Simulation summary

According to MACE-MPA-0 (machine-learned potential), C40 VSi2 in P6_422 has a cell volume (9 atoms) of 113.6 Å³.
According to r2SCAN, orthorhombic PbTi3C in Cmcm has a volume of the unit cell (Z = 4) of 319.4 Å³.
According to PBEsol, CeCuOS in P4/nmm has a unit-cell volume of 122.6 Å³ and a number of atoms in the cell of 8.
At the PBEsol level, tetragonal SnGaCo in I4mm shows a unit cell volume of 100.8 Å³ and a number of atoms in the cell of 6.
According to WC, cubic RePbBaNaO6 in F-43m has a cell volume V of 547.9 Å³ and a number of atoms in the cell of 40.
At the MACE-MPA-0 (machine-learned potential) level, tetragonal Al4CoCu2 in P4/mmm shows a conventional cell volume of 97.20 Å³ and a number of formula units Z of 1.
At the PBEsol level, B2 AlPt shows a conventional cell volume (2 atoms) of 28.66 Å³.
According to r2SCAN, cubic Mg7Li9N8 in F-43m has a unit cell volume (96 atoms) of 970.6 Å³.
At the PBE level, tetragonal AgNaF4 in I4/mcm shows a conventional cell volume (24 atoms) of 346.1 Å³.
At the PBEsol level, rhombohedral Sc2TeSe in R3m shows a unit cell volume (hexagonal axes, 12 atoms) of 262.1 Å³.
At the r2SCAN+rVV10 level, rhombohedral Mg4BaGeAs2 in R-3m shows a conventional cell volume (hexagonal axes) of 593.0 Å³, a number of formula units Z of 3 and a volume per atom of 24.71 Å³.
At the r2SCAN level, orthorhombic Ru3MoRb2As4 in C222 shows a unit-cell volume of 461.2 Å³ and a number of atoms in the cell of 20.
According to PBE+D3(BJ), trigonal Ta2W2Se7Te in P3m1 has a unit cell volume of 253.2 Å³ and a number of formula units Z of 1.
According to TM, V10Os in C2/m (remark: doubtful: the cell isn't fully relaxed) has a cell volume V of 291.9 Å³ and a number of atoms in the cell of 22.
According to vdW-DF3-opt1, rhombohedral Pt2CdMgO6 in R3 has a conventional cell volume (hexagonal axes) of 336.1 Å³ and a number of atoms in the cell of 30.
At the MS1 level, Ba2Pt4Sn3Bi in P-4m2 shows a volume of the conventional unit cell of 243.8 Å³, a number of atoms in the cell of 10 and a volume per atom of 24.38 Å³.
According to PBEsol, rhombohedral NiCo3 in R-3m has a volume of the conventional unit cell (hexagonal axes, Z = 3) of 124.7 Å³.
At the r2SCAN level, hexagonal In3Ru2Sc3 in P-62m shows a unit-cell volume (Z = 1) of 157.6 Å³.
According to r2SCAN, Si3CN4 in Pm has a unit-cell volume (Z = 1) of 84.76 Å³.
At the r2SCAN level, tetragonal SnTiRh2 in I4/mmm shows a unit cell volume (8 atoms) of 124.1 Å³ and a volume per atom of 15.51 Å³.
According to PBEsol, cubic perovskite ZrBaO3 has a cell volume V of 73.07 Å³ and a number of atoms in the cell of 5.
At the r2SCAN level, hexagonal Al3Zn2AuY3 in P-62m shows a unit cell volume (Z = 1) of 182.6 Å³.
According to r2SCAN, orthorhombic Zn5CuLa6 in Immm has a volume of the unit cell of 625.9 Å³ and a number of atoms in the cell of 24.
According to PET-OMAD-S (machine-learned potential), wurtzite BN has a unit-cell volume (Z = 2) of 23.50 Å³.